[r²SCAN] AuPd4Ba2Ge3 in P-4m2: product of resistivity and electron mean free path along the least favourable axis = 38.9 ×10⁻¹⁶ Ω m²
[r²SCAN+rVV10] C4H4Mo2N2O6 in Pbca: electric field gradient Vzz at Mo = 6.76 ×10²¹ V/m², Mo quadrupolar asymmetry parameter ηQ = 0.71, modulus of the molybdenum nuclear quadrupole coupling e²Qq/h = 3.60 MHz, highest-frequency Mo NQR line = 0.999 MHz, electric field gradient Vzz at N = -8.29 ×10²¹ V/m², N quadrupolar asymmetry parameter ηQ = 0.43
[r²SCAN] PdSrGe2Si (100) in I4mm, terminated by PdSrGe2Si over PdSrGe2Si: γ_surf = 0.80 J/m²
[r²SCAN+rVV10 with HSE06 band edges] cubic CaF2(111) on a cubic GaP(111)A substrate, lattice match 3: barrier height for holes going from CaF2 to GaP = -5.69 eV, barrier height for electrons going from GaP to CaF2 = 1.59 eV
[r²SCAN+rVV10] LiBa2CuAs2 in P-6m2: computed electronic band gap = 0.64 eV
[r²SCAN] PrSbO4 in P21/c: mh* along b = 2.8 m0, hole effective mass mh* at 20° to the [10−1] axis = 5.9 m0, hole effective mass mh* at 28° to the [101] axis = 9.4 m0
[r²SCAN+rVV10] tetragonal TiAl(101)/scheelite-type CaZnF4(112): shortest interatomic distance across the interface = 1.97 Å, interfacial dipole shift = 0.49 eV
[r²SCAN+U] FeAlO3 in Pna21, at 600 K: phonon thermal conductivity (κph) = 3.7 W/m·K, lattice thermal conductivity κ_pure of isotopically pure material = 3.7 W/m·K, lattice thermal conductivity at a crystallite size of 100 nm = 3.2 W/m·K, lattice thermal diffusivity = 0.98 mm²/s, volumetric heat capacity at constant volume = 3.78 MJ/(m³ K), heat-capacity-weighted phonon–phonon linewidth in per cent of frequency = 2.9